DFT results

| Crystal | Space group | Functional | Result |
|---|---|---|---|
| Sb2SeTe2 | R-3m, no. 166 | LDA | unit-cell volume (hexagonal axes) 883.3 Å³; number of atoms in the cell 30 |
| Ni2PtCo3Fe2 | R3m, no. 160 | PET-OMat-S (machine-learned potential) | cell volume (hexagonal axes, 24 atoms) 280.1 Å³ |
| AuAgLa4Mg6 | Fmm2, no. 42 | r2SCAN | cell volume V (48 atoms) 1293 Å³ |
| Pd11Hf9 | I4/m, no. 87 | r2SCAN | unit cell volume 717.2 Å³; number of formula units Z 2; volume per atom 17.93 Å³ |
| Ni2BiInO6 | R3, no. 146 | PBEsol | unit cell volume (hexagonal axes, Z = 3) 322.0 Å³ |
| GaScLi2Te4 | I-4, no. 82 | LDA | cell volume V (16 atoms) 481.2 Å³; volume per atom 30.07 Å³ |
| LiRb2TeH | P4/mmm, no. 123 | PET-OMat-S (machine-learned potential) | volume of the unit cell (5 atoms) 153.5 Å³ |
| Al2Ga2TeS3Se2 | P1, no. 1 | HSE06 | unit-cell volume 252.9 Å³; number of formula units Z 1 |
| Mg6PAs3 | R-3m, no. 166 | PBE | conventional cell volume (hexagonal axes) 720.9 Å³; number of formula units Z 3 |
| GePb2Te3 | P-3m1 | HSE06 | volume of the conventional unit cell (6 atoms) 190.5 Å³; volume per atom 31.74 Å³ |
| Hf5C4N | I4/m, no. 87 | PBEsol | volume of the conventional unit cell 241.5 Å³; number of atoms in the cell 20 |
| Pb2TeS | P4/mmm, no. 123 | PBEsol | cell volume V 119.7 Å³; number of formula units Z 1 |
| SrCu3Ga | Imma | r2SCAN | unit cell volume 378.6 Å³; number of atoms in the cell 20; volume per atom 18.93 Å³ |
| indium(I) iodide | F-43m, no. 216 | SCAN | unit cell volume 482.4 Å³; number of atoms in the cell 8 |
| W2GeSi3 | P4/mmm, no. 123 | SCAN | conventional cell volume 164.1 Å³; number of formula units Z 2 |
| AlRhWNb | P4mm, no. 99 | PBEsol | unit cell volume 61.15 Å³; number of formula units Z 1; volume per atom 15.29 Å³ |
| YGeS | I4/mmm | PET-OMat-S (machine-learned potential) | unit cell volume (12 atoms) 253.3 Å³ |
| GaV4AgC2 | P-6m2, no. 187 | PBEsol | unit cell volume 95.14 Å³; number of atoms in the cell 8; volume per atom 11.89 Å³ |
| Ti2CoTe5 | P3m1, no. 156 | r²SCAN+rVV10 | unit cell volume 412.3 Å³; number of atoms in the cell 16 |
| Al2GaSb3 | Immm, no. 71 | PBEsol | volume of the conventional unit cell 270.3 Å³; number of formula units Z 2 |
| Pt6Rh2Ru | C2/m, no. 12 | r2SCAN | cell volume V 266.6 Å³; number of atoms in the cell 18; volume per atom 14.81 Å³ |
| V2MoS6 | P42/mnm | PBEsol | cell volume 309.2 Å³; number of formula units Z 2 |
| Cd5Be3S7Te | Cm | PBEsol | volume of the unit cell 676.9 Å³; number of atoms in the cell 32; volume per atom 21.15 Å³ |
| Zr3Si4C7 | R3m, no. 160 | PBEsol | cell volume (hexagonal axes) 533.9 Å³; number of formula units Z 3 |